Computed values

At the r2SCAN-L level, triclinic Sb4O7 [P-1] shows a volume of the conventional unit cell of 325.6 Å³, a number of atoms in the cell of 22 and a volume per atom of 14.80 Å³.
According to DFT (PBEsol), cubic KRuO3 [Pm-3m] has a volume of the conventional unit cell (Z = 1) of 57.33 Å³.
At the r2SCAN meta-GGA level, monoclinic Lu2ZrO5 [C2/m] shows a volume of the conventional unit cell of 415.7 Å³ and a number of formula units Z of 4.
According to GFN1-xTB (tight binding), monoclinic InAlP2 [Cm] has a volume of the conventional unit cell of 569.6 Å³, a number of formula units Z of 6 and a volume per atom of 23.73 Å³.
At the DFT-LDA level, trigonal Hf2TaC2N [P-3m1] shows a volume of the conventional unit cell (6 atoms) of 67.08 Å³.
According to DFT (PBEsol), monoclinic TaW2Mo [P2/m] has a volume of the conventional unit cell (4 atoms) of 63.98 Å³.
At the HSE06 hybrid DFT level, orthorhombic MgThN2 [Pmmn] shows a volume of the conventional unit cell of 125.7 Å³ and a number of formula units Z of 2.
According to rVV10, monoclinic TiSeTe [C2/m] has a volume of the conventional unit cell (12 atoms) of 304.6 Å³.
At the DFT (PBEsol) level, Ba6S5 [C2/m] shows a volume of the conventional unit cell (Z = 2) of 758.0 Å³ and a volume per atom of 34.45 Å³.
At the r2SCAN meta-GGA level, tetragonal Lu2ZrN3 [I4/mmm] shows a volume of the conventional unit cell (Z = 2) of 152.9 Å³.
At the DFT-LDA level, rhombohedral MgCd2ZnO4 [R3m] shows a volume of the conventional unit cell (hexagonal axes) of 326.4 Å³ and a number of atoms in the cell of 24.
According to DFT (PBEsol), orthorhombic Zr3CP [Cmcm] has a volume of the conventional unit cell of 323.6 Å³ and a number of atoms in the cell of 20.
At the HSE06 hybrid DFT level, monoclinic MnRu2RhGa2 [C2/m] (remark: not the ground state) shows a volume of the conventional unit cell of 325.9 Å³, a number of formula units Z of 4 and a volume per atom of 13.58 Å³.
At the r2SCAN meta-GGA level, orthorhombic FePd2Te2 [Ibam] shows a volume of the conventional unit cell of 440.2 Å³ and a number of formula units Z of 4.
At the DFT (PBEsol) level, monoclinic Cu2HgSiSTe2Se [Cm] shows a volume of the conventional unit cell of 380.0 Å³ and a number of atoms in the cell of 16.
According to r2SCAN meta-GGA, monoclinic BaRuN3 [C2/m] has a volume of the conventional unit cell of 396.3 Å³ and a number of atoms in the cell of 20.
According to SevenNet-0 (machine-learned potential), tetragonal IrPt12Ga3 [P4/mmm] has a volume of the conventional unit cell (16 atoms) of 246.0 Å³.
At the HSE06 hybrid DFT level, hexagonal RbBeP [P-6m2] shows a volume of the conventional unit cell of 66.91 Å³ and a number of atoms in the cell of 3.
At the r2SCAN meta-GGA level, orthorhombic PtRh2Cd [Cmmm] shows a volume of the conventional unit cell of 122.0 Å³ and a number of atoms in the cell of 8.
At the GFN1-xTB (tight binding) level, hexagonal W3MoSe8 [P-6m2] shows a volume of the conventional unit cell (12 atoms) of 228.5 Å³ and a volume per atom of 19.04 Å³.
According to r2SCAN+U, K2NiF4 [I4/mmm] has a volume of the conventional unit cell (14 atoms) of 209.7 Å³.
According to r2SCAN meta-GGA, Ti2Ir2Au2Al [Immm] has a volume of the conventional unit cell (14 atoms) of 214.6 Å³.
According to AM05, Sc2HfWO [P4/mmm] has a volume of the conventional unit cell (Z = 1) of 80.59 Å³.
According to r2SCAN meta-GGA, hexagonal Co3GeSi2 [P6/mmm] has a volume of the conventional unit cell (Z = 1) of 75.48 Å³.